{"compound": "rhombohedral AgBiP2Se6", "space_group": "#148", "method": "RPBE", "remark": "it relaxed far from the starting structure", "unit-cell volume (hexagonal axes) [Å³]": 2162, "number of formula units Z": 6}
{"compound": "tetragonal BeCl2 (beryllium chloride)", "space_group": "#122", "method": "DFT-PBEsol", "unit cell volume (Z = 4) [Å³]": 245.7}
{"compound": "cubic PrVO3 (praseodymium vanadium oxide)", "space_group": "#221", "method": "MS-PBEl", "remark": "doubtful", "cell volume (Z = 1) [Å³]": 59.18}
{"compound": "NaCl-type LaTe", "method": "DFT-r2SCAN", "unit cell volume [Å³]": 273.9, "number of formula units Z": 4}
{"compound": "hexagonal ordered Si0.5Ge0.5", "space_group": "#187", "method": "MACE-MPA-0 (machine-learned potential)", "unit cell volume (4 atoms) [Å³]": 87.34, "volume per atom [Å³]": 21.84}
{"compound": "monoclinic ordered LaAl0.75Ga0.25", "space_group": "#12", "method": "DFT-PBEsol", "unit cell volume (16 atoms) [Å³]": 402.1}
{"compound": "LaTaO4", "space_group": "Pbca", "method": "DFT-PBEsol", "unit cell volume (Z = 8) [Å³]": 655.9}
{"compound": "Nb4Rh", "space_group": "I4/m", "method": "r2SCAN+SOC", "cell volume [Å³]": 171.2, "number of formula units Z": 2}